Computed values

hexagonal MoP(10$\bar{1}$0)/cubic MgSe$_{2}$(100) by r²SCAN+rVV10 → shortest distance across 2.40 Å, interface dipole 0.79 eV
Ba$_{3}$RuN$_{3}$ [P6$_{3}$/m], 99Ru Mössbauer spectrum by r²SCAN → isomer shift against Ru metal (Ru) 0.42 mm/s, quadrupole coupling (Ru) 0.22 mm/s, field gradient Vzz (Ru) 2.78 ×10²¹ V/m², field gradient's asymmetry (Ru) 0.00
(11$\bar{2}$0)-oriented Li$_{2}$YO$_{6}$I surface [R$\bar{3}$], 5.1 Å film by HISS → surface ionization energy 7.79 eV
CsMg$_{2}$Cd$_{2}$P$_{3}$ [P4mm] by M05-2X → calculated smallest direct gap 4.009 eV
BaGaAlO$_{4}$ [C2] by r²SCAN → electron Frohlich coupling 2.99, electron polaron binding 135 meV, electron polaron mass 0.80 m_e, hole Frohlich coupling 7.49, mean longitudinal polar phonon 43 meV
amorphous 66.7SiO$_{2}$–20K$_{2}$O–13.3Na$_{2}$O (mol%) by r²SCAN+rVV10 (remark: a learned potential made the glass; this method failed its lab check; its conductivities tend to be low) → Allen-Feldman thermal conductivity at 300 K 0.618 W/(m K), thermal diffusivity at 300 K 0.335 mm²/s
HfTi$_{2}$Pd$_{4}$As$_{4}$ [Pm] by HSE06 + SOC → undoped Seebeck coefficient (third, 300 K) -12 μV/K, undoped Seebeck coefficient (third, 600 K) -19 μV/K, undoped Seebeck coefficient (third, 900 K) -23 μV/K
CsCl-type TiCo, double counting: fixed, kelvin: 600 by r²SCAN+DMFT at 600 K with a fixed double counting → magnetic ions' share of the states at the poorer edge of the gap by DMFT, taken as 0 if there is no gap or a wide band sets it 0.00 %
Cu$_{2}$SiS$_{2}$Se [Imm2] by r²SCAN → energy of formation -0.50 eV/atom
PrRh3B [Pm-3m], (110) surface, ending in half a plane of Rh over PrRhB by r²SCAN → outer atoms move out from slab middle (Rh) -0.25 Å
BaHf4S8 [R-3m] by r²SCAN+rVV10 → states at the Fermi level per eV per atom of its element (Ba 5d) 0.16, states at the Fermi level per eV per atom of its element (Hf 5d) 0.73, states at the Fermi level per eV per atom of its element (S 3p) 0.090
RhPdB [Fdd2] by r²SCAN → elastic constant (C11) 340 GPa, elastic constant (C12) 168 GPa, elastic constant (C13) 231 GPa, elastic constant (C22) 370 GPa, elastic constant (C23) 147 GPa, elastic constant (C33) 333 GPa
InPO$_{4}$ [I$\bar{4}$] by WC → elastic constant C13 19.03 GPa, elastic constant C33 28.21 GPa, elastic constant C44 7.65 GPa, Poisson's ratio (Hill average) 0.351, longitudinal speed of sound in a polycrystal 2.766 km/s, transverse speed of sound in a polycrystal 1.327 km/s
LaY2Cu [P4/mmm], (110) surface, 4.9 Å film by r²SCAN → work function 2.97 eV
CoAuAgIn [I-4m2], at 1.5 GPa by PET-OMat-S (machine-learned potential) → volume 16.7 Å³/atom
Cs$_{12}$LiAg$_{5}$BiTa$_{5}$Te$_{20}$Se$_{4}$ [F222] by r²SCAN+rVV10 → volume 39.3 Å³/atom
Ba4Fe2S4I5 [I4/m] by r²SCAN → energy of formation -1.77 eV/atom
Sn$_{4}$O$_{7}$(NO$_{3}$)$_{2}$ [P2$_{1}$] by rev-vdW-DF2 → energy of formation -1.15 eV/atom
K$_{2}$BeCl$_{4}$ [P2$_{1}$/m] by HSE06 → calculated band gap 6.98 eV
Sc$_{2}$Se [Cmcm] by r²SCAN → highest phonon energy 33 meV
Y$_{6}$AtO$_{12}$ [R$\bar{3}$] by r²SCAN → volume 14.1 Å³/atom
Ruddlesden-Popper BaGd$_{2}$Mn$_{2}$O$_{7}$ [P4$_{2}$/mnm] by r²SCAN+U → wavelength (dip in reflectance) 480 nm, reflectance (dip in reflectance) 8 %
HfNiGa$_{2}$ [Cmcm] by r²SCAN (remark: metallic, and in good metals electrons carry most of the heat) → bulk over shear modulus 1.92, longitudinal sound speed 4.96 km/s, transverse sound speed 2.75 km/s, mean sound speed 3.06 km/s, Debye temperature 370 K, minimum lattice thermal conductivity 0.96 W/(m K)
La$_{2}$MgPd$_{3}$Be$_{12}$ [P6/mmm] by r²SCAN → density 5.27 g/cm³, energy above competing phases 137 meV/atom, cohesive energy 3.97 eV/atom, states at Fermi level 0.45 per eV per atom
Nb$_{4}$C$_{3}$As [P6$_{3}$/mmc] by r²SCAN → plasma frequency 3.55 eV, rms Fermi velocity 5.11 ×10⁵ m/s, resistivity times mean free path 20.9 ×10⁻¹⁶ Ω m², lowest plasma frequency 3.32 eV, highest plasma frequency 3.66 eV, resistivity times mean free path along best axis 19.7 ×10⁻¹⁶ Ω m²
NiTiO$_{3}$ [Pnma] by rigid-ion Morse (force field) → lowest optical phonon at the zone centre (negative if imaginary) 55.68 cm⁻¹
CaRuRhGe$_{2}$ [I$\bar{4}$m2] by r²SCAN → interband ε2 (3 eV) 9.9, interband ε2 (5 eV) 7.1
Y$_{2}$Ni$_{2}$Ga$_{7}$Ge [I4mm] by r²SCAN → colour CIELAB (L*) 82, colour CIELAB (a*) -2, colour CIELAB (b*) 3, colour CIELAB (C*) 3
CrSnSe$_{3}$ [P2$_{1}$/m] by r²SCAN+rVV10 → field gradient Vzz (Cr) -0.60 ×10²¹ V/m², field gradient's asymmetry (Cr) 0.55, quadrupole coupling size (Cr) 2.18 MHz, highest NQR line (Cr) 1.14 MHz, field gradient Vzz (Sn) -4.48 ×10²¹ V/m², field gradient's asymmetry (Sn) 0.57
LiAgCaBr$_{4}$ [Imma] by r²SCAN+rVV10 → field gradient Vzz (Ca) -0.89 ×10²¹ V/m², field gradient's asymmetry (Ca) 0.54, quadrupole coupling size (Ca) 0.881 MHz, highest NQR line (Ca) 0.183 MHz
GaN, manganese atom occupying a gallium lattice site, in the growth that favours it most by r²SCAN with HSE06 band edges → formation energy with Fermi level at valence band top (charge -1) 3.31 eV
V$_{5}$Se$_{2}$S$_{2}$ [C2/m] by HSE06 → calculated band gap 1.34 eV